Calculated properties

compound, space group, functional, result
ordered CuIn0.5Ga0.5O2, C2/m, r²SCAN+D3(BJ)-ATM, unit cell volume (16 atoms) 194.9 Å³; volume per atom 12.18 Å³
HfTi5N6, C2/m, GGA-PBEsol, unit cell volume (24 atoms) 233.0 Å³
α-cesium lead tribromide, -, PBE+D3(BJ), unit cell volume (5 atoms) 208.7 Å³; volume per atom 41.75 Å³
D022 MoNi3, -, r²SCAN, unit-cell volume 92.48 Å³; number of atoms in the cell 8
HfTa2Zn3, P4/mmm, SOGGA11, unit cell volume 105.0 Å³; number of formula units Z 1; volume per atom 17.51 Å³
tetraboron carbide, Cm, revPBE+D3, cell volume V 212.7 Å³; number of atoms in the cell 30; volume per atom 7.090 Å³
Cu3In2GaTe6, Cm, r²SCAN, unit cell volume 703.9 Å³; number of atoms in the cell 24
SrCoGe, Pnma, r²SCAN, cell volume V 289.3 Å³; number of atoms in the cell 12
ordered Mg0.4Hg0.2Zn0.4Te, R3m, GGA-PBEsol, "cell volume (hexagonal axes, 30 atoms) 939.7 Å³"
CrCdGaF6, P312, GGA-PBEsol, unit cell volume (Z = 1) 137.9 Å³
Ba2La2Se5, Cmce, r²SCAN, conventional cell volume 1106 Å³; number of formula units Z 4; volume per atom 30.71 Å³
SrCuZnGa2, I-4m2, r²SCAN, cell volume V 195.1 Å³; number of atoms in the cell 10